First-principles data

Compound  Theory  Remark  Binding energy between the layers [meV Å⁻²]  Interlayer distance d [Å]  Interlayer dipole step [eV]
InOBr/WSe<sub>2</sub> bilayer  r2SCAN+rVV10  -  12.6  3.50  0.0184
SnSe<sub>2</sub>/SnS bilayer  r2SCAN+rVV10  unreliable, as it has next to no gap  18.4  3.29  0.579
PtTeS/W<sub>0.25</sub>Mo<sub>0.75</sub>Se<sub>2</sub> bilayer  r2SCAN+rVV10  -  16.5  3.34  0.229
MoSeS/PtSe<sub>2</sub> bilayer  r2SCAN+rVV10  -  16.09  3.402  0.036
BiClTe/WSi<sub>2</sub>N<sub>4</sub> bilayer  r2SCAN+rVV10  -  14.69  3.529  0.128
ScOBr/In2Se3-oct bilayer  r2SCAN+rVV10  -  10.1  3.52  -0.0320
MoSe<sub>2</sub>/HfNBr bilayer  r2SCAN+rVV10  -  15.31  3.566  0.077
antimonene/WSTe bilayer  r2SCAN+rVV10  -  13.8  3.98  0.133